We ran r²SCAN on In2O3: In2O3 with 2 F and 1 H added, in charge state −1, structure 46a398 and found that its energy from the start is -0.72 eV.
When Si: silicon with 1 B and 2 Sb added, and 2 Si removed, structure b99924 is calculated with r²SCAN, the energy from the start is -0.44 eV.
We ran PBEsol on HfO2: polar orthorhombic HfO2 with 1 F, 1 Si and 1 H added, and 1 Hf removed, in charge state +2, structure 1f2b7e and found that its energy from the start is -0.93 eV.
When SiC: 4H-SiC with 3 C, 1 P and 1 H added, and 1 Si removed, in charge state +1, structure 65bd09 is calculated with r²SCAN, the energy from the start is 0.06 eV.